DFT results

Within r2SCAN, CsNa2BiBr6 (R3, #146) ((0001) biaxial strain, ε = +1.2%) is found to have a lowest q = 0 optical phonon frequency ν_opt (minus sign if imaginary) of 28.64 cm^-1, a mean high-frequency relative permittivity of 3.199, a long-wavelength index of refraction (isotropic average) of 1.789 and a Δn (n_e − n_o) of -0.021.
Within PBEsol, Li2MgTiSe4 (I-4) is found to have a lowest q = 0 optical phonon frequency ν_opt (minus sign if imaginary) of 56.06 cm^-1, a mean high-frequency relative permittivity of 5.519, a long-wavelength index of refraction (isotropic average) of 2.349 and a Δn (n_e − n_o) of 0.044.
CdLaYAl (F-43m) was studied in r2SCAN, where its lowest q = 0 optical phonon frequency ν_opt (minus sign if imaginary) equals 101.0 cm^-1.
Sc7GaN8 (P4/mmm) was studied in PBEsol, where its lowest q = 0 optical phonon frequency ν_opt (minus sign if imaginary) equals -44.72 cm^-1.
Within r2SCAN, Sc4In3N7 (R3m, #160) (ε_[0001] = -3%, uniaxial) is found to have a lowest q = 0 optical phonon frequency ν_opt (minus sign if imaginary) of 72.62 cm^-1, a mean high-frequency relative permittivity of 8.500 and a long-wavelength index of refraction (isotropic average) of 2.916.
PdAl2 (Fm-3m, #225) was studied in optB88-vdW, where its lowest q = 0 optical phonon frequency ν_opt (minus sign if imaginary) equals 218.5 cm^-1.
Within PBEsol, CsLiCl2 (P4/nmm, #129) is found to have a lowest q = 0 optical phonon frequency ν_opt (minus sign if imaginary) of 33.13 cm^-1.
Within PBEsol, ZrPdCu4 (F-43m, #216) is found to have a lowest q = 0 optical phonon frequency ν_opt (minus sign if imaginary) of 110.3 cm^-1.
Within PBEsol, KGaSi (P63/mmc) is found to have a lowest q = 0 optical phonon frequency ν_opt (minus sign if imaginary) of 50.19 cm^-1.
Within HSE06+D3(BJ), C16H22Br6F2Sb2Sn (P-1, #2) is found to have a lowest q = 0 optical phonon frequency ν_opt (minus sign if imaginary) of 24.93 cm^-1.
Sr2Ir2GaGe (P4mm) was studied in HSE06, where its lowest q = 0 optical phonon frequency ν_opt (minus sign if imaginary) equals 100.5 cm^-1.
Mg2Hg2Se3Te (P3m1, #156) ((0001) biaxial strain, ε = -1%) was studied in PBEsol, where its lowest q = 0 optical phonon frequency ν_opt (minus sign if imaginary) equals 19.48 cm^-1.
Within rVV10, Mo2W2Se7S (Cm) (-1.5% uniaxial strain along [001], other dimensions held) is found to have a lowest q = 0 optical phonon frequency ν_opt (minus sign if imaginary) of 23.52 cm^-1.
Within PET-OMat-S (machine-learned potential), V5S4 (I4/m) is found to have a lowest q = 0 optical phonon frequency ν_opt (minus sign if imaginary) of 181.3 cm^-1.
Cd4MgSe2Te3 (Imm2, #44) was studied in PBEsol, where its lowest q = 0 optical phonon frequency ν_opt (minus sign if imaginary) equals 28.21 cm^-1.
Cs3TaO2S2 (Imm2, #44) (at p = 2 GPa) was studied in PBEsol, where its lowest q = 0 optical phonon frequency ν_opt (minus sign if imaginary) equals -76.42 cm^-1, its mean high-frequency relative permittivity equals 3.481 and its long-wavelength index of refraction (isotropic average) equals 1.866.
Within rVV10, InGaSe2Te (Cm) (-1.5% biaxial strain in the (001) plane) is found to have a lowest q = 0 optical phonon frequency ν_opt (minus sign if imaginary) of 10.55 cm^-1.
Within PET-OMat-S (machine-learned potential), LaPd4Zn (Cmmm, #65) ((100) biaxial strain, ε = -3%) is found to have a lowest q = 0 optical phonon frequency ν_opt (minus sign if imaginary) of 56.30 cm^-1.
Within PBEsol, W2NiAl3 (R-3m, #166) (ε_[0001] = -1.5%, uniaxial) is found to have a lowest q = 0 optical phonon frequency ν_opt (minus sign if imaginary) of 118.1 cm^-1.
Cs2H2FCl3 (Fmm2, #42) (under uniaxial strain of +2.4% in the [100] direction, other dimensions fixed) was studied in PBEsol, where its lowest q = 0 optical phonon frequency ν_opt (minus sign if imaginary) equals -25.43 cm^-1, its mean high-frequency relative permittivity equals 2.408 and its long-wavelength index of refraction (isotropic average) equals 1.552.
Cr2CoAl3 (P4/mmm, #123) was studied in PBEsol (remark: not the ground state), where its lowest q = 0 optical phonon frequency ν_opt (minus sign if imaginary) equals 167.4 cm^-1.
Within HSE06, Hf2N (I41/amd, #141) (lattice fixed to that of Ti2N) is found to have a lowest q = 0 optical phonon frequency ν_opt (minus sign if imaginary) of 156.6 cm^-1.
Mg4SSe3 (Pm-3m) (at 6 GPa) was studied in r2SCAN, where its lowest q = 0 optical phonon frequency ν_opt (minus sign if imaginary) equals 79.31 cm^-1, its lattice thermal conductivity (κ_xx + κ_yy + κ_zz)/3 at 300 K equals 15.86 W/m-K and its orientation-averaged phonon thermal conductivity at 300 K for isotopically pure material equals 16.41 W/m-K.
Within PET-MAD-S 1.6 (machine-learned potential), CsScTe2 (P63/mmc, #194) is found to have a lowest q = 0 optical phonon frequency ν_opt (minus sign if imaginary) of 32.46 cm^-1, a lattice thermal conductivity (κ_xx + κ_yy + κ_zz)/3 at 300 K of 2.219 W/m-K, a basal-plane (⊥ c) lattice thermal conductivity at T = 300 K of 2.521 W/m-K, a c-axis lattice thermal conductivity at 300 K of 1.615 W/m-K and an orientation-averaged phonon thermal conductivity at 300 K for isotopically pure material of 2.236 W/m-K.